{"formula": "tetragonal BaO2", "sg": "I4/mmm, tetragonal", "xc": "DFT (r2SCAN)", "static bulk modulus [GPa]": 77, "bulk modulus at 0 K [GPa]": 74, "bulk modulus at 300 K [GPa]": 70, "heat capacity at constant pressure at 300 K [J/(mol K)]": 68.1, "specific heat at 300 K [J/(g K)]": 0.403, "measured": "bulk modulus 105 GPa, heat capacity 67.3 J/(mol K) (298.15 K)"}
{"formula": "AgInS2", "sg": "R-3m, rhombohedral", "xc": "DFT (r2SCAN)", "static bulk modulus [GPa]": 76, "bulk modulus at 0 K [GPa]": 74, "bulk modulus at 300 K [GPa]": 69, "heat capacity at constant pressure at 300 K [J/(mol K)]": 98.8, "specific heat at 300 K [J/(g K)]": 0.345, "measured": "AgInS2 (chalcopyrite, I-42d): bulk modulus 54.1 GPa"}